Simulation summary

Compound  Symmetry  Theory  Result
AgCdF6  P-1  r2SCAN  hull distance 29 meV per atom; E_coh 2.67 eV per atom; calculated density 4.93 g/cm3
monoclinic AmP7  P21/c, #14  r2SCAN  hull distance 0.0 meV per atom; E_coh 3.65 eV per atom; calculated density 4.72 g/cm3; formation enthalpy with spin-orbit coupling -0.396 eV per atom